Computed values

LaMgZn (P-62m, No. 189) by r2SCAN -> unit cell volume 227.1 Å³, number of formula units Z 3
NiAg7 (Cmmm) by PBE -> cell volume 271.2 Å³, number of formula units Z 2
Mo3Ir (Pm-3n) by TPSS -> unit cell volume 123.1 Å³, number of atoms in the cell 8
MgC<sub>2</sub> (P4<sub>2</sub>/mnm, No. 136) by BEEF-vdW -> volume of the conventional unit cell (Z = 2) 78.03 Å³
TiIr3O8 (C2/m) by PBE -> cell volume 261.3 Å³, number of atoms in the cell 24, volume per atom 10.89 Å³
Hf<sub>2</sub>NbIr<sub>9</sub> (P-3m1, No. 164) by HSE06 -> unit cell volume (Z = 1) 179.8 Å³, volume per atom 14.98 Å³
Pt<sub>2</sub>SnPdSe<sub>8</sub> (P-1, No. 2) by HSE06+D3(BJ) -> unit-cell volume 243.7 Å³, number of atoms in the cell 12
Ca<sub>2</sub>In<sub>3</sub>GaTe<sub>8</sub> (Pm, No. 6) by PET-OMat-S (machine-learned potential) -> cell volume V 484.2 Å³, number of atoms in the cell 14
Cu<sub>4</sub>As<sub>6</sub>N<sub>12</sub>O (I-43m, No. 217) by PBEsol -> volume of the unit cell (Z = 2) 588.0 Å³, volume per atom 12.78 Å³
Pt<sub>4</sub>Se<sub>7</sub>Te (Cm, No. 8) by optB88-vdW (remark: doubtful: it relaxed to a cell whose proportions differ from the given one's by over 8%) -> unit cell volume (24 atoms) 548.6 Å³, volume per atom 22.86 Å³
Pb<sub>2</sub>Sb<sub>3</sub>O<sub>9</sub>Br (P-3, No. 147) by HSE06+D3 -> unit cell volume (30 atoms) 501.6 Å³, volume per atom 16.72 Å³
Cs<sub>2</sub>ThIBr<sub>5</sub> (I4mm, No. 107) by HSE06 -> cell volume V 794.3 Å³, number of formula units Z 2
GaAlAs<sub>2</sub> (P2/m, No. 10) by SCAN -> unit cell volume 187.1 Å³, number of formula units Z 2, volume per atom 23.39 Å³
Mn<sub>3</sub>Co<sub>5</sub>NiGe<sub>3</sub> (Imm2, No. 44) by r2SCAN -> volume of the conventional unit cell 279.6 Å³, number of atoms in the cell 24
GaAlAsSb (P3m1) by PET-MAD-S 1.6 (machine-learned potential) -> conventional cell volume 104.6 Å³, number of atoms in the cell 4
Ca<sub>3</sub>NbCAs<sub>2</sub> (P-6m2, No. 187) by MACE-MPA-0 (machine-learned potential) -> cell volume (Z = 1) 159.2 Å³
TaGe (F-43m, No. 216) by r2SCAN -> volume of the conventional unit cell (Z = 4) 197.3 Å³
Mg<sub>2</sub>CoZn<sub>2</sub>Cu (C2/m, No. 12) by r2SCAN-L -> unit cell volume 174.5 Å³, number of formula units Z 2, volume per atom 14.54 Å³
Fe9Sn (P-1) by r2SCAN -> unit cell volume (Z = 1) 125.3 Å³
Ga<sub>4</sub>Al<sub>3</sub>InAs<sub>6</sub>P<sub>2</sub> (Cm, No. 8) by HSE06 -> volume of the conventional unit cell 729.4 Å³, number of atoms in the cell 32, volume per atom 22.79 Å³
CuInBr<sub>4</sub> (I-4, No. 82) by AM05 -> unit cell volume (12 atoms) 401.1 Å³, volume per atom 33.43 Å³
La2NiVO6 (P21/c) by r2SCAN+U -> unit-cell volume (Z = 2) 238.8 Å³
Cs3KAg4O4 (Imm2) by LDA -> unit cell volume 580.0 Å³, number of atoms in the cell 24, volume per atom 24.17 Å³
Ba2Cu3O4Cl2 (I4/mmm) by r2SCAN -> volume of the unit cell 427.5 Å³, number of atoms in the cell 22, volume per atom 19.43 Å³